Task: estimate the r2SCAN result for ZrAs in #109.
Answer: unit cell volume (8 atoms) 164.6 Å³